PbSnI₆ (space group R3); PBE+D3(BJ); unit-cell volume (hexagonal axes) 978.2 Å³; number of formula units Z 3; volume per atom 40.76 Å³
Na₂TlBO₃ (space group P2₁/m); DFT-r2SCAN; volume of the unit cell 189.6 Å³; number of formula units Z 2
TlZnAsO4 (space group P21); DFT-HSE06; unit cell volume 467.6 Å³; number of atoms in the cell 28
Mn₆Fe₆Pt₂CoNi (space group I4mm); DFT-r2SCAN; conventional cell volume (32 atoms) 426.6 Å³
beta-HgS; SCAN; volume of the conventional unit cell (Z = 4) 206.6 Å³; volume per atom 25.82 Å³
TaVO₅ (space group Pnma); DFT-r2SCAN; unit cell volume (Z = 4) 460.6 Å³; volume per atom 16.45 Å³
cubic spinel CdV₂O₄; DFT-PBEsol (remark: not the ground state); unit cell volume (Z = 8) 641.3 Å³
Ba2BiInO6 (space group Fm-3m); DFT-r2SCAN; unit cell volume 606.0 Å³; number of formula units Z 4; volume per atom 15.15 Å³
L12 NbIr₃; DFT-r2SCAN; volume of the conventional unit cell 59.29 Å³; number of formula units Z 1
Cs₂AgRhCl₆ (space group Fm3̄m); DFT-HSE06; volume of the unit cell (40 atoms) 1083 Å³
SrZn2O3 (space group Immm); PBEsol+D3; cell volume V (12 atoms) 144.3 Å³
HfTi₃S₈ (space group R3̄m); DFT-r2SCAN; unit cell volume (hexagonal axes) 738.6 Å³; number of atoms in the cell 36
Sn₂Ge₂SeTe₃ (space group I4/mmm); DFT-r2SCAN; unit cell volume 453.4 Å³; number of formula units Z 2; volume per atom 28.34 Å³
V2Bi (space group I4/mmm); DFT-PBEsol; cell volume (12 atoms) 216.5 Å³; volume per atom 18.05 Å³
Ag2In (space group C2/c); HISS; volume of the conventional unit cell (Z = 4) 229.4 Å³
SrPtCd (space group P6̄2m); DFT (LDA); cell volume (Z = 3) 202.9 Å³
AgCrZrS₄ (space group Cm); DFT-r2SCAN; unit cell volume 284.8 Å³; number of atoms in the cell 14
Sn3Al (space group P4/mmm); DFT-PBE (remark: doubtful: the cell's symmetry or starting geometry may have kept it from a lower structure); unit cell volume 100.9 Å³; number of atoms in the cell 4
K3Dy3US8 (space group R-3m); r2SCAN+rVV10; conventional cell volume (hexagonal axes, Z = 3) 1224 Å³
AgGaTeS (space group Pmm2); r2SCAN+rVV10; unit cell volume 101.7 Å³; number of formula units Z 1
CdSnTe₂ (space group P4/mmm); GAM; cell volume 135.6 Å³; number of atoms in the cell 4
In₄Ga₃P₇ (space group R3m); DFT-r2SCAN; volume of the unit cell (hexagonal axes, 42 atoms) 981.9 Å³
SnSi₃O₈ (space group R3m); revPBE; conventional cell volume (hexagonal axes) 730.2 Å³; number of formula units Z 3
ZrRuZn (space group P6̄2m); DFT-PBEsol; cell volume V 145.9 Å³; number of formula units Z 3
PtCu₃ (space group R3̄m); MACE-MPA-0 (machine-learned potential); unit-cell volume (hexagonal axes) 316.7 Å³; number of atoms in the cell 24
Sc₂Ti₆N (space group Fm3̄m); DFT-r2SCAN; unit-cell volume (36 atoms) 607.1 Å³
Tl4F3Br (space group Pmmm); DFT-r2SCAN; unit cell volume (Z = 1) 206.8 Å³; volume per atom 25.85 Å³
Zr₃Tl₂B₄ (space group R3̄m); DFT-r2SCAN; conventional cell volume (hexagonal axes, Z = 3) 436.3 Å³
In₂SeS (space group R3m); PET-OMAD-S+D3(BJ) (machine-learned potential); volume of the unit cell (hexagonal axes, 12 atoms) 311.3 Å³
Ta₂Se₅ (space group Cmmm); DFT-HSE06; unit-cell volume 393.3 Å³; number of atoms in the cell 14
HfV₃O₈ (space group Cm); DFT-PBEsol; conventional cell volume 285.8 Å³; number of atoms in the cell 24
PtXeF₈ (space group P1̄); DFT-r2SCAN; unit-cell volume (20 atoms) 314.8 Å³